PBEsol gives trigonal GaAl2P2Sb (space group P3m1) (+3% [0001] uniaxial strain) a strain averaged over the two transverse directions of -0.572 %.
PBEsol gives hexagonal ZnS (-0.5% [0001] uniaxial strain) a strain averaged over the two transverse directions of 0.120 %.
PBEsol gives trigonal BeZnS2 (space group P3m1) (+2% [0001] uniaxial strain) a strain averaged over the two transverse directions of -0.432 %.
PBEsol predicts that Al2PSb (space group P-4m2) (+1.5% uniaxial strain along [001]) has a strain averaged over the two transverse directions of -0.486 %.
LDA gives trigonal In2AlSb3 (space group P3m1) (+2% [11-20] uniaxial strain) a strain averaged over the two transverse directions of -0.558 %.
PBEsol predicts that AlB2-type MgB2 (space group P6/mmm) (-0.8% [0001] uniaxial strain) has a strain averaged over the two transverse directions of 0.045 %.
PBEsol gives trigonal Pt2Al3 (space group P-3m1) (-0.5% [0001] uniaxial strain) a strain averaged over the two transverse directions of 0.135 %.
PBEsol gives ω-Ti (-0.5% [1-100] uniaxial strain) a strain averaged over the two transverse directions of 0.132 %.